Crystal & Symmetry & Functional & Result \\
\hline
CaCo9Si4 & #140 & r²SCAN & main component V_zz of the EFG tensor at Ca 0.91 ×10²¹ V/m²; η of the EFG at Ca 0.00; Ca quadrupolar coupling constant C_Q (absolute value) 0.900 MHz; highest nuclear quadrupole resonance frequency of calcium 0.193 MHz; main component V_zz of the EFG tensor at Si -2.19 ×10²¹ V/m²; η of the EFG at Si 0.88 \\
Ba2MgB2S6 & R-3m & r²SCAN & main component V_zz of the EFG tensor at Ba 13.5 ×10²¹ V/m²; η of the EFG at Ba 0.00; Ba quadrupolar coupling constant C_Q (absolute value) 76.8 MHz; highest nuclear quadrupole resonance frequency of barium 38.4 MHz; main component V_zz of the EFG tensor at Mg 0.022 ×10²¹ V/m²; η of the EFG at Mg 0.00 \\
CsTl2ZnF5 & #140 & r²SCAN & main component V_zz of the EFG tensor at Cs -2.46 ×10²¹ V/m²; η of the EFG at Cs 0.00; Cs quadrupolar coupling constant C_Q (absolute value) 0.204 MHz; highest nuclear quadrupole resonance frequency of cesium 0.044 MHz; main component V_zz of the EFG tensor at Tl -8.12 ×10²¹ V/m²; η of the EFG at Tl 0.55 \\
C12H36GaI3O6S6 & R-3 & r²SCAN+rVV10 & main component V_zz of the EFG tensor at Ga 0.52 ×10²¹ V/m²; η of the EFG at Ga 0.00; Ga quadrupolar coupling constant C_Q (absolute value) 2.16 MHz; highest nuclear quadrupole resonance frequency of gallium 1.08 MHz; main component V_zz of the EFG tensor at O 17.1 ×10²¹ V/m²; η of the EFG at O 0.26 \\
Sr4PdIn3 & #25 & r²SCAN & main component V_zz of the EFG tensor at Pd -8.69 ×10²¹ V/m²; η of the EFG at Pd 0.40; Pd quadrupolar coupling constant C_Q (absolute value) 139 MHz; highest nuclear quadrupole resonance frequency of palladium 40.4 MHz \\
Ho4RhCd & F-43m & r²SCAN & main component V_zz of the EFG tensor at Rh 11.6 ×10²¹ V/m²; η of the EFG at Rh 0.00; main component V_zz of the EFG tensor at Cd 1.67 ×10²¹ V/m²; η of the EFG at Cd 0.00 \\
cubic perovskite CsCaBr3 & - & r²SCAN+rVV10 & main component V_zz of the EFG tensor at Cs 0.00 ×10²¹ V/m²; main component V_zz of the EFG tensor at Ca 0.00 ×10²¹ V/m²; main component V_zz of the EFG tensor at Br 7.47 ×10²¹ V/m²; η of the EFG at Br 0.00; Br quadrupolar coupling constant C_Q (absolute value) 55.7 MHz; highest nuclear quadrupole resonance frequency of bromine 27.9 MHz \\
La2IrAu3Al4 & #115 & r²SCAN & main component V_zz of the EFG tensor at La 4.81 ×10²¹ V/m²; η of the EFG at La 0.49; La quadrupolar coupling constant C_Q (absolute value) 23.9 MHz; highest nuclear quadrupole resonance frequency of lanthanum 5.00 MHz \\
SrCa2HgF8 & #47 & r²SCAN & main component V_zz of the EFG tensor at Sr -1.75 ×10²¹ V/m²; η of the EFG at Sr 0.26; Sr quadrupolar coupling constant C_Q (absolute value) 12.9 MHz; highest nuclear quadrupole resonance frequency of strontium 2.13 MHz; main component V_zz of the EFG tensor at Ca 0.46 ×10²¹ V/m²; η of the EFG at Ca 0.27 \\
Mg2AgGa2Al2 & #12 & r²SCAN & main component V_zz of the EFG tensor at Ga 4.05 ×10²¹ V/m²; η of the EFG at Ga 0.88; Ga quadrupolar coupling constant C_Q (absolute value) 16.8 MHz; highest nuclear quadrupole resonance frequency of gallium 9.40 MHz; main component V_zz of the EFG tensor at Al 1.33 ×10²¹ V/m²; η of the EFG at Al 0.10 \\
LiZrSe2 & #164 & r²SCAN & main component V_zz of the EFG tensor at Li -0.04 ×10²¹ V/m²; main component V_zz of the EFG tensor at Zr -3.90 ×10²¹ V/m²; η of the EFG at Zr 0.00; Zr quadrupolar coupling constant C_Q (absolute value) 16.6 MHz; highest nuclear quadrupole resonance frequency of zirconium 4.97 MHz; main component V_zz of the EFG tensor at Se 1.14 ×10²¹ V/m² \\
HfTiF6 & #166 & r²SCAN+U & main component V_zz of the EFG tensor at Hf 0.67 ×10²¹ V/m²; η of the EFG at Hf 0.01; Hf quadrupolar coupling constant C_Q (absolute value) 54.4 MHz; highest nuclear quadrupole resonance frequency of hafnium 11.7 MHz; main component V_zz of the EFG tensor at Ti 5.44 ×10²¹ V/m²; η of the EFG at Ti 0.00 \\
Sr6AsN2Cl3 & #12 & r²SCAN+rVV10 & main component V_zz of the EFG tensor at As 3.89 ×10²¹ V/m²; η of the EFG at As 0.01; As quadrupolar coupling constant C_Q (absolute value) 29.3 MHz; highest nuclear quadrupole resonance frequency of arsenic 14.6 MHz; main component V_zz of the EFG tensor at N 1.16 ×10²¹ V/m²; η of the EFG at N 0.01 \\
La3AuC & P21/m & r²SCAN & main component V_zz of the EFG tensor at C -0.49 ×10²¹ V/m²; η of the EFG at C 0.60 \\
Cu3Ni3Te8 & #166 & r²SCAN & main component V_zz of the EFG tensor at Ni -2.06 ×10²¹ V/m²; η of the EFG at Ni 0.27; Ni quadrupolar coupling constant C_Q (absolute value) 8.05 MHz; highest nuclear quadrupole resonance frequency of nickel 4.07 MHz \\
Ca3MgAl & #63 & r²SCAN & main component V_zz of the EFG tensor at Mg -0.25 ×10²¹ V/m²; η of the EFG at Mg 0.00; Mg quadrupolar coupling constant C_Q (absolute value) 1.20 MHz; highest nuclear quadrupole resonance frequency of magnesium 0.361 MHz; main component V_zz of the EFG tensor at Al 0.26 ×10²¹ V/m²; η of the EFG at Al 0.09 \\
In2HfF6 & #12 & r²SCAN+rVV10 & main component V_zz of the EFG tensor at In -3.72 ×10²¹ V/m²; η of the EFG at In 0.99; In quadrupolar coupling constant C_Q (absolute value) 69.5 MHz; highest nuclear quadrupole resonance frequency of indium 10.6 MHz; main component V_zz of the EFG tensor at Hf 9.84 ×10²¹ V/m²; η of the EFG at Hf 0.16 \\
Y6IrSn2 & #189 & r²SCAN & main component V_zz of the EFG tensor at Sn 2.38 ×10²¹ V/m²; η of the EFG at Sn 0.00 \\
Li2PtP & R3m & r²SCAN & main component V_zz of the EFG tensor at P -0.39 ×10²¹ V/m²; η of the EFG at P 0.00 \\
Pd8PtSb2 & #71 & r²SCAN & main component V_zz of the EFG tensor at Sb -1.20 ×10²¹ V/m²; η of the EFG at Sb 0.90; Sb quadrupolar coupling constant C_Q (absolute value) 15.8 MHz; highest nuclear quadrupole resonance frequency of antimony 4.24 MHz \\
TlHgSbS3 & #11 & r²SCAN+rVV10 & main component V_zz of the EFG tensor at Tl 5.91 ×10²¹ V/m²; main component V_zz of the EFG tensor at Sb -23.7 ×10²¹ V/m²; η of the EFG at Sb 0.01; Sb quadrupolar coupling constant C_Q (absolute value) 311 MHz; highest nuclear quadrupole resonance frequency of antimony 93.3 MHz \\
Hf2ZrInC & #123 & r²SCAN & main component V_zz of the EFG tensor at Hf -58.0 ×10²¹ V/m²; η of the EFG at Hf 0.04; Hf quadrupolar coupling constant C_Q (absolute value) 4727 MHz; highest nuclear quadrupole resonance frequency of hafnium 1013 MHz; main component V_zz of the EFG tensor at Zr -22.2 ×10²¹ V/m²; η of the EFG at Zr 0.00 \\
ZrTi12Sn3 & #47 & r²SCAN & main component V_zz of the EFG tensor at Zr 3.95 ×10²¹ V/m²; η of the EFG at Zr 0.94; Zr quadrupolar coupling constant C_Q (absolute value) 16.8 MHz; highest nuclear quadrupole resonance frequency of zirconium 4.49 MHz \\
LaZn2 & P-62m & r²SCAN & main component V_zz of the EFG tensor at La -9.30 ×10²¹ V/m²; η of the EFG at La 0.93; La quadrupolar coupling constant C_Q (absolute value) 46.3 MHz; highest nuclear quadrupole resonance frequency of lanthanum 8.99 MHz \\